Simulation summary

- CaMgTe$_{2}$ in R$\bar{3}$m, electrons in the conduction band: r2SCAN with spin–orbit coupling thermopower S with 1e+18 carriers/cm³ at 900 K -683 μV/K, thermopower S with 1e+19 carriers/cm³ at 900 K -485 μV/K, thermopower S with 1e+20 carriers/cm³ at 900 K -293 μV/K, thermopower S with 1e+21 carriers/cm³ at 900 K -129 μV/K
- Ag$_{2}$GeS$_{3}$ in Cmc2$_{1}$, holes: r2SCAN with spin–orbit coupling (remark: The undoped crystal's own electrons and holes change the coefficient by 10 μV/K or more up to 10¹⁸ per cm³ at 900 K, and the second set's often at heavier doping and lower temperature too. Those values hang on the gap, and on giving electrons and holes the same relaxation time. r2SCAN usually makes a gap too narrow. HSE06 gives these bands a gap of 1.62 eV) thermopower S with 1e+18 carriers/cm³ at 900 K 455 μV/K, thermopower S with 1e+19 carriers/cm³ at 900 K 515 μV/K, thermopower S with 1e+20 carriers/cm³ at 900 K 323 μV/K, thermopower S with 1e+21 carriers/cm³ at 900 K 152 μV/K
- BaAu$_{2}$GeTe$_{4}$ in I222, holes: r2SCAN with spin–orbit coupling (remark: The undoped crystal's own electrons and holes change the coefficient by 10 μV/K or more up to 10¹⁹ per cm³ at 300 K, up to 10²⁰ at 600 K and up to 10²⁰ at 900 K, and the second set's often at heavier doping and lower temperature too. Those values hang on the overlap, and on giving electrons and holes the same relaxation time. r2SCAN can close a real gap. HSE06 gives these bands a gap of 0.11 eV) thermopower S with 1e+18 carriers/cm³ at 900 K 7 μV/K, thermopower S with 1e+19 carriers/cm³ at 900 K 15 μV/K, thermopower S with 1e+20 carriers/cm³ at 900 K 73 μV/K, thermopower S with 1e+21 carriers/cm³ at 900 K 47 μV/K
- Ba$_{3}$WO$_{6}$ in C2/m, holes: r2SCAN with spin–orbit coupling thermopower S with 1e+18 carriers/cm³ at 900 K 777 μV/K, thermopower S with 1e+19 carriers/cm³ at 900 K 579 μV/K, thermopower S with 1e+20 carriers/cm³ at 900 K 383 μV/K, thermopower S with 1e+21 carriers/cm³ at 900 K 202 μV/K
- YAuTe$_{2}$ in Amm2, electrons in the conduction band: r2SCAN with spin–orbit coupling (remark: The undoped crystal's own electrons and holes change the coefficient by 10 μV/K or more up to 10²¹ per cm³ at 300 K, up to 10²¹ at 600 K and up to 10²¹ at 900 K, and the second set's often at heavier doping and lower temperature too. Those values hang on the overlap, and on giving electrons and holes the same relaxation time. r2SCAN can close a real gap. HSE06 gives these bands no gap) thermopower S with 1e+18 carriers/cm³ at 900 K -4 μV/K, thermopower S with 1e+19 carriers/cm³ at 900 K -4 μV/K, thermopower S with 1e+20 carriers/cm³ at 900 K -4 μV/K, thermopower S with 1e+21 carriers/cm³ at 900 K -1 μV/K
- Na$_{3}$BO$_{3}$ in P2$_{1}$/c, holes: HSE06 with spin–orbit coupling (remark: The holes are so heavy that they may hop rather than move in bands, which the calculation assumes) thermopower S with 1e+18 carriers/cm³ at 900 K 857 μV/K, thermopower S with 1e+19 carriers/cm³ at 900 K 658 μV/K, thermopower S with 1e+20 carriers/cm³ at 900 K 460 μV/K, thermopower S with 1e+21 carriers/cm³ at 900 K 260 μV/K
- YScWO$_{6}$ in P$\bar{3}$1c, electrons in the conduction band: HSE06 with spin–orbit coupling thermopower S with 1e+18 carriers/cm³ at 900 K -820 μV/K, thermopower S with 1e+19 carriers/cm³ at 900 K -621 μV/K, thermopower S with 1e+20 carriers/cm³ at 900 K -423 μV/K, thermopower S with 1e+21 carriers/cm³ at 900 K -225 μV/K
- BaSrAuSb in F$\bar{4}$3m, electrons in the conduction band: HSE06 with spin–orbit coupling thermopower S with 1e+18 carriers/cm³ at 900 K -338 μV/K, thermopower S with 1e+19 carriers/cm³ at 900 K -455 μV/K, thermopower S with 1e+20 carriers/cm³ at 900 K -272 μV/K, thermopower S with 1e+21 carriers/cm³ at 900 K -117 μV/K
- Rb6OBr4 in R-3c, holes: r2SCAN with spin–orbit coupling (remark: The holes are so heavy that they may hop rather than move in bands, which the calculation assumes) thermopower S with 1e+18 carriers/cm³ at 900 K 822 μV/K, thermopower S with 1e+19 carriers/cm³ at 900 K 623 μV/K, thermopower S with 1e+20 carriers/cm³ at 900 K 424 μV/K, thermopower S with 1e+21 carriers/cm³ at 900 K 221 μV/K
- H$_{5}$As$_{3}$O$_{10}$ in P$\bar{1}$, electrons in the conduction band: HSE06 with spin–orbit coupling thermopower S with 1e+18 carriers/cm³ at 900 K -557 μV/K, thermopower S with 1e+19 carriers/cm³ at 900 K -360 μV/K, thermopower S with 1e+20 carriers/cm³ at 900 K -175 μV/K
- orthorhombic NaClO$_{4}$ in Cmcm, holes: r2SCAN with spin–orbit coupling (remark: The holes are so heavy that they may hop rather than move in bands, which the calculation assumes) thermopower S with 1e+18 carriers/cm³ at 900 K 901 μV/K, thermopower S with 1e+19 carriers/cm³ at 900 K 703 μV/K, thermopower S with 1e+20 carriers/cm³ at 900 K 504 μV/K, thermopower S with 1e+21 carriers/cm³ at 900 K 306 μV/K
- Ba$_{4}$CaF$_{10}$ in I4/m, electrons in the conduction band: r2SCAN with spin–orbit coupling thermopower S with 1e+18 carriers/cm³ at 900 K -616 μV/K, thermopower S with 1e+19 carriers/cm³ at 900 K -420 μV/K, thermopower S with 1e+20 carriers/cm³ at 900 K -237 μV/K, thermopower S with 1e+21 carriers/cm³ at 900 K -104 μV/K
- Na$_{2}$PdH$_{2}$ in I4/mmm, holes: r2SCAN with spin–orbit coupling (remark: The undoped crystal's own electrons and holes change the coefficient by 10 μV/K or more up to 10²⁰ per cm³ at 300 K, up to 10²¹ at 600 K and up to 10²¹ at 900 K, and the second set's often at heavier doping and lower temperature too. Those values, of which some even have their sign reversed, hang on the overlap, and on giving electrons and holes the same relaxation time. r2SCAN can close a real gap. HSE06 gives these bands no gap) thermopower S with 1e+18 carriers/cm³ at 900 K -55 μV/K, thermopower S with 1e+19 carriers/cm³ at 900 K -55 μV/K, thermopower S with 1e+20 carriers/cm³ at 900 K -53 μV/K, thermopower S with 1e+21 carriers/cm³ at 900 K 20 μV/K
- Ba2ZnBiAs in P21/m, holes: r2SCAN with spin–orbit coupling (remark: The undoped crystal's own electrons and holes change the coefficient by 10 μV/K or more up to 10¹⁸ per cm³ at 600 K and up to 10¹⁹ at 900 K, and the second set's often at heavier doping and lower temperature too. Those values hang on the gap, and on giving electrons and holes the same relaxation time. r2SCAN usually makes a gap too narrow. HSE06 gives these bands a gap of 0.57 eV) thermopower S with 1e+18 carriers/cm³ at 900 K 100 μV/K, thermopower S with 1e+19 carriers/cm³ at 900 K 186 μV/K, thermopower S with 1e+20 carriers/cm³ at 900 K 139 μV/K
- Ba2Sr2As2O in I4/mmm, electrons: r2SCAN with spin–orbit coupling (remark: The undoped crystal's own electrons and holes change the coefficient by 10 μV/K or more up to 10¹⁸ per cm³ at 900 K, and the second set's often at heavier doping and lower temperature too. Those values hang on the gap, and on giving electrons and holes the same relaxation time. r2SCAN usually makes a gap too narrow. HSE06 gives these bands a gap of 1.07 eV) thermopower S with 1e+18 carriers/cm³ at 900 K -460 μV/K, thermopower S with 1e+19 carriers/cm³ at 900 K -308 μV/K, thermopower S with 1e+20 carriers/cm³ at 900 K -137 μV/K
- CaP$_{7}$ in P2$_{1}$/c, holes: HSE06 with spin–orbit coupling thermopower S with 1e+18 carriers/cm³ at 900 K 707 μV/K, thermopower S with 1e+19 carriers/cm³ at 900 K 509 μV/K, thermopower S with 1e+20 carriers/cm³ at 900 K 312 μV/K, thermopower S with 1e+21 carriers/cm³ at 900 K 124 μV/K
- Li$_{2}$Nb$_{4}$O$_{11}$ in C2/m, holes: HSE06 with spin–orbit coupling (remark: The holes are so heavy that they may hop rather than move in bands, which the calculation assumes) thermopower S with 1e+18 carriers/cm³ at 900 K 802 μV/K, thermopower S with 1e+19 carriers/cm³ at 900 K 604 μV/K, thermopower S with 1e+20 carriers/cm³ at 900 K 405 μV/K, thermopower S with 1e+21 carriers/cm³ at 900 K 206 μV/K
- Zn$_{4}$OS$_{3}$ in P$\bar{4}$3m, holes: HSE06 with spin–orbit coupling thermopower S with 1e+18 carriers/cm³ at 900 K 786 μV/K, thermopower S with 1e+19 carriers/cm³ at 900 K 588 μV/K, thermopower S with 1e+20 carriers/cm³ at 900 K 391 μV/K, thermopower S with 1e+21 carriers/cm³ at 900 K 207 μV/K
- Lu2Si2O7 in P21/c, holes: r2SCAN with spin–orbit coupling thermopower S with 1e+18 carriers/cm³ at 900 K 851 μV/K, thermopower S with 1e+19 carriers/cm³ at 900 K 652 μV/K, thermopower S with 1e+20 carriers/cm³ at 900 K 454 μV/K, thermopower S with 1e+21 carriers/cm³ at 900 K 259 μV/K
- CsPb(CO$_{3}$)F in P$\bar{6}$m2, electrons in the conduction band: r2SCAN with spin–orbit coupling thermopower S with 1e+18 carriers/cm³ at 900 K -693 μV/K, thermopower S with 1e+19 carriers/cm³ at 900 K -495 μV/K, thermopower S with 1e+20 carriers/cm³ at 900 K -301 μV/K, thermopower S with 1e+21 carriers/cm³ at 900 K -134 μV/K
- SrCa$_{3}$Te$_{4}$ in Cmmm, holes: HSE06 with spin–orbit coupling thermopower S with 1e+18 carriers/cm³ at 900 K 594 μV/K, thermopower S with 1e+19 carriers/cm³ at 900 K 397 μV/K, thermopower S with 1e+20 carriers/cm³ at 900 K 208 μV/K, thermopower S with 1e+21 carriers/cm³ at 900 K 69 μV/K
- thenardite-type Cd$_{2}$SiO$_{4}$, electrons in the conduction band: HSE06 with spin–orbit coupling thermopower S with 1e+18 carriers/cm³ at 900 K -494 μV/K, thermopower S with 1e+19 carriers/cm³ at 900 K -298 μV/K, thermopower S with 1e+20 carriers/cm³ at 900 K -125 μV/K
- ScInSe$_{2}$ in R$\bar{3}$m, holes: r2SCAN with spin–orbit coupling (remark: The undoped crystal's own electrons and holes change the coefficient by 10 μV/K or more up to 10¹⁹ per cm³ at 600 K and up to 10¹⁹ at 900 K, and the second set's often at heavier doping and lower temperature too. Those values hang on the gap, and on giving electrons and holes the same relaxation time. r2SCAN usually makes a gap too narrow. HSE06 gives these bands a gap of 0.44 eV) thermopower S with 1e+18 carriers/cm³ at 900 K 88 μV/K, thermopower S with 1e+19 carriers/cm³ at 900 K 111 μV/K, thermopower S with 1e+20 carriers/cm³ at 900 K 103 μV/K
- LaSb$_{5}$O$_{12}$ in R$\bar{3}$m, electrons in the conduction band: r2SCAN with spin–orbit coupling thermopower S with 1e+18 carriers/cm³ at 900 K -759 μV/K, thermopower S with 1e+19 carriers/cm³ at 900 K -560 μV/K, thermopower S with 1e+20 carriers/cm³ at 900 K -362 μV/K, thermopower S with 1e+21 carriers/cm³ at 900 K -160 μV/K
- Zn$_{3}$BeTe$_{4}$ in I$\bar{4}$2m, holes: HSE06 with spin–orbit coupling thermopower S with 1e+18 carriers/cm³ at 900 K 605 μV/K, thermopower S with 1e+19 carriers/cm³ at 900 K 408 μV/K, thermopower S with 1e+20 carriers/cm³ at 900 K 219 μV/K, thermopower S with 1e+21 carriers/cm³ at 900 K 82 μV/K
- α-Zn$_{2}$V$_{2}$O$_{7}$, electrons in the conduction band: r2SCAN with spin–orbit coupling thermopower S with 1e+18 carriers/cm³ at 900 K -781 μV/K, thermopower S with 1e+19 carriers/cm³ at 900 K -583 μV/K, thermopower S with 1e+20 carriers/cm³ at 900 K -384 μV/K, thermopower S with 1e+21 carriers/cm³ at 900 K -185 μV/K
- Ga5P3Se3 in Pmm2, holes: HSE06 with spin–orbit coupling thermopower S with 1e+18 carriers/cm³ at 900 K 626 μV/K, thermopower S with 1e+19 carriers/cm³ at 900 K 428 μV/K, thermopower S with 1e+20 carriers/cm³ at 900 K 232 μV/K, thermopower S with 1e+21 carriers/cm³ at 900 K 61 μV/K
- Ca$_{3}$V$_{2}$O$_{8}$ in C2/m, electrons in the conduction band: r2SCAN with spin–orbit coupling thermopower S with 1e+18 carriers/cm³ at 900 K -804 μV/K, thermopower S with 1e+19 carriers/cm³ at 900 K -606 μV/K, thermopower S with 1e+20 carriers/cm³ at 900 K -408 μV/K, thermopower S with 1e+21 carriers/cm³ at 900 K -213 μV/K
- PrAlO3 in Pm-3m, electrons: r2SCAN with spin–orbit coupling thermopower S with 1e+18 carriers/cm³ at 900 K -584 μV/K, thermopower S with 1e+19 carriers/cm³ at 900 K -387 μV/K, thermopower S with 1e+20 carriers/cm³ at 900 K -199 μV/K, thermopower S with 1e+21 carriers/cm³ at 900 K -64 μV/K
- ZrRhP in Pnma, holes: HSE06 with spin–orbit coupling thermopower S with 1e+18 carriers/cm³ at 900 K -16 μV/K, thermopower S with 1e+19 carriers/cm³ at 900 K -14 μV/K, thermopower S with 1e+20 carriers/cm³ at 900 K 2 μV/K, thermopower S with 1e+21 carriers/cm³ at 900 K 78 μV/K
- K$_{2}$CN$_{2}$ in C2/m, holes: r2SCAN with spin–orbit coupling thermopower S with 1e+18 carriers/cm³ at 900 K 862 μV/K, thermopower S with 1e+19 carriers/cm³ at 900 K 663 μV/K, thermopower S with 1e+20 carriers/cm³ at 900 K 465 μV/K, thermopower S with 1e+21 carriers/cm³ at 900 K 268 μV/K
- As2TeSe2 in R-3m, holes: HSE06 with spin–orbit coupling thermopower S with 1e+18 carriers/cm³ at 900 K -124 μV/K, thermopower S with 1e+19 carriers/cm³ at 900 K 235 μV/K, thermopower S with 1e+20 carriers/cm³ at 900 K 300 μV/K, thermopower S with 1e+21 carriers/cm³ at 900 K 139 μV/K